Computed values

Q: What does r²SCAN give for calcium cerium niobium oxide (CaCeNb2O8) in C2?
A: The net moment is 0.00 μB/atom.